First-principles data

- Na2Li2NpO4 (C2/m): r²SCAN+U Np 6d orbital occupancy per atom 1.6, DOS-weighted average of E − E_VBM over occupied Np 6d states -3.90 eV, Np 5f orbital occupancy per atom 3.8, DOS-weighted average of E − E_VBM over occupied Np 5f states -0.88 eV, O 2p orbital occupancy per atom 5.0, DOS-weighted average of E − E_VBM over occupied O 2p states -3.02 eV
- tetragonal GaIn4N5 (I-4m2, tetragonal), cell parameters taken from ScIn4N5: r2SCAN (remark: without LO-TO splitting) ω_max(Γ) 579 cm^-1